DFT results

We ran DFT (r2SCAN) on LiBeGe2P (P3m1) and found that its conventional cell volume (5 atoms) is 81.35 Å³ and its volume per atom is 16.27 Å³.
We ran DFT (r2SCAN) on Pd5SnP (P4/mmm) and found that its conventional cell volume is 109.2 Å³, its number of formula units Z is 1 and its volume per atom is 15.60 Å³.
When Ga2GeSiO7 (Cm) is calculated with DFT-PBE, the cell volume is 252.4 Å³ and the number of atoms in the cell is 22.
We ran DFT-PBEsol on CoNi3Rh2Zn6 (Immm) and found that its unit-cell volume (Z = 2) is 288.7 Å³.
We ran PET-OMat-S (machine-learned potential) on Ag3Co (Pmm2) and found that its unit cell volume is 65.00 Å³ and its number of formula units Z is 1.
When AsK3Se11Ta2 (Cc) is calculated with rev-vdW-DF2, the cell volume is 1873 Å³ and the number of atoms in the cell is 68.
When Be2F5Fr (C2) is calculated with DFT (r2SCAN), the conventional cell volume is 261.0 Å³ and the number of formula units Z is 2.
We ran SevenNet-l3i5 (machine-learned potential) on zirconium dioxide (ZrO2) (Pca21) and found that its cell volume V (Z = 4) is 141.7 Å³.